DFT results

DFT-r2SCAN run on (11-20) SrGaAsO surface (P6_3mc, No. 186) finished: surface energy = 0.8 J/m2
r2SCAN+rVV10 run on (110) In2SbS surface (P4/mmm, No. 123) finished: surface energy = 0.3 J/m2
DFT-r2SCAN run on (10-10) Zr6ON surface (R-3, No. 148), top layer Zr6ON, then Zr6ON finished: surface energy = 2.0 J/m2
HISS run on (110) Ti2NiAu surface (P4mm, No. 99), 4.5 Å film (remark: doubtful: it includes the strain energy of another functional's geometry) finished: surface energy = 1.7 J/m2